First-principles data

crystal & symmetry & case & method & remark & result \\
\hline
3C-carborundum & - & Sc atom occupying a Si lattice site & DFT-HSE06 & further charges may be stable & ZPL of the conduction-band-to-defect transition (initial charge state 0) 1.64 eV; reorganization energy for electron capture by the q = 0 defect 0.51 eV; mean phonon energy ħω for electron capture at q = 0 77 meV; lower limit of the Huang-Rhys parameter for electron capture at q = 0 6.7; classical electron capture barrier ΔE$_{b}$ (initial charge 0) 0.62 eV; free-to-bound emission peak (radiative electron capture, initial q = 0) 1.13 eV \\
hexagonal lanthanum fluoroselenide & P6$_{3}$/mmc & missing Se atom & r2SCAN with HSE06 band edges & further charges may be stable & zero-phonon line energy E$_{ZPL}$ for capture of a hole by the defect with charge +1 2.30 eV; reorganisation energy λ for hole capture by a centre of charge +1 0.78 eV; mean energy of the phonons coupled to hole capture by a centre of charge +1 22 meV; lower bound to the Huang-Rhys S factor for hole capture at a centre in charge state +1 35.1; classical nonradiative hole-trapping barrier (defect charge +1 before capture) 0.74 eV; peak photon energy emitted if hole capture by the +1 charge state is radiative 1.52 eV \\